Computed values

[r2SCAN+rVV10] Sb5 Sc6 Se1 in C2/m, monoclinic: volume of the conventional unit cell (Z = 2) = 583.4 Å³, volume per atom = 24.31 Å³
[r²SCAN] TiCu2 in Cmcm: unit cell volume (Z = 4) = 157.3 Å³
[r²SCAN] B2 Pa3 Ru9 in P-3m1, trigonal: cell volume (Z = 1) = 209.2 Å³
[PET-MAD-S 1.6 (machine-learned potential)] Mg1 Te5 Zn4 in I-4m2, tetragonal: cell volume (20 atoms) = 589.5 Å³
[PET-OMat-S (machine-learned potential)] Cl6 In1 K1 Li1 Rb1 in F-43m, cubic: unit cell volume (Z = 4) = 1085 Å³, volume per atom = 27.12 Å³
[r²SCAN] Fe1 In1 O8 Ta2 in Cm, monoclinic: cell volume V = 326.3 Å³, number of atoms in the cell = 24
[r²SCAN] F12 Rb6 Sn1 in R-3, rhombohedral: unit cell volume (hexagonal axes) = 1257 Å³, number of atoms in the cell = 57, volume per atom = 22.05 Å³
[r2SCAN+U] Lu2 Mn2 O5 in Cmcm, orthorhombic: unit cell volume (Z = 4) = 437.0 Å³
[PBEsol] Ba2ScRuO6 in Fm-3m (remark: not the ground state): cell volume V = 530.7 Å³, number of atoms in the cell = 40
[r²SCAN] Ti3ZrN4 in P-6m2: cell volume V = 81.07 Å³, number of atoms in the cell = 8
[rev-vdW-DF2] cotunnite-type SnCl2 in Pnma: volume of the conventional unit cell (Z = 4) = 310.6 Å³, volume per atom = 25.88 Å³
[r²SCAN] Br3 Ga2 P1 in I-42d, tetragonal: cell volume V = 2690 Å³, number of atoms in the cell = 96
[PBE] Cl6 Hf1 Sr1 in Fddd, orthorhombic: unit cell volume (Z = 8) = 2225 Å³, volume per atom = 34.76 Å³
[PET-OMat-S (machine-learned potential)] zinc-blende SiGe in F-43m: unit cell volume = 175.6 Å³, number of formula units Z = 4
[CHGNet 0.3.0 (machine-learned potential)] Cs2 F6 In1 Li1 in Fm-3m, cubic: conventional cell volume (Z = 4) = 696.4 Å³
[r²SCAN] Ag1 Al5 Se8 in C2, monoclinic: volume of the unit cell = 695.8 Å³, number of formula units Z = 2